DFT results

With DFT (PBE), we obtain for HfZr$_2$TiSi$_3$Ge in Pm a conventional cell volume of 138.1 Å³, a number of formula units Z of 1 and a volume per atom of 17.26 Å³.
With HSE06 hybrid DFT, we obtain for AgBiOSe in P4/nmm a conventional cell volume of 151.7 Å³ and a number of atoms in the cell of 8.